{"compound": "GeSi2O6", "space_group": "C2", "method": "DFT (PBE)", "unit cell volume [Å³]": 239.6, "number of atoms in the cell": 18}
{"compound": "Na6LaSb3", "space_group": "R-3m", "method": "r2SCAN meta-GGA", "unit cell volume (hexagonal axes, 30 atoms) [Å³]": 816.6}
{"compound": "Rh2Ta", "space_group": "Cmmm", "method": "GAM", "unit cell volume (Z = 4) [Å³]": 182.8}
{"compound": "Zr3HfSi4Se4", "space_group": "I4mm", "method": "MACE-MPA-0 (machine-learned potential)", "remark": "doubtful: it relaxed to a cell whose proportions differ from the given one's by over 8%", "unit cell volume [Å³]": 443.1, "number of formula units Z": 2}
{"compound": "Bi4U3Y", "space_group": "Pm-3m", "method": "HSE06 hybrid DFT", "unit cell volume (8 atoms) [Å³]": 270.8}
{"compound": "AuAg3", "space_group": "P63/mmc", "method": "PET-OMAD-S (machine-learned potential)", "unit cell volume [Å³]": 133.5, "number of atoms in the cell": 8}
{"compound": "TaPt2Ni", "space_group": "Pmmn", "method": "HISS+SOC", "unit cell volume [Å³]": 113.6, "number of atoms in the cell": 8, "volume per atom [Å³]": 14.19}
{"compound": "TaZr5C4", "space_group": "P3m1", "method": "r2SCAN meta-GGA", "unit cell volume [Å³]": 154.3, "number of atoms in the cell": 10, "volume per atom [Å³]": 15.43}
{"compound": "Ag3Ca3AsP2", "space_group": "P-6", "method": "DFT (PBEsol)", "unit cell volume [Å³]": 176.7, "number of formula units Z": 1}
{"compound": "Cd3Mg2Se5", "space_group": "I-4m2", "method": "DFT (PBEsol)", "unit cell volume [Å³]": 546.1, "number of formula units Z": 2}
{"compound": "In5ZrO6(OH)6", "space_group": "P1", "method": "r2SCAN meta-GGA", "unit cell volume [Å³]": 247.2, "number of formula units Z": 1}
{"compound": "rubidium hexafluorohafnate(IV) (Rb2HfF6)", "space_group": "P-3m1", "method": "DFT (PBEsol)", "unit cell volume [Å³]": 154.6, "number of formula units Z": 1, "volume per atom [Å³]": 17.18}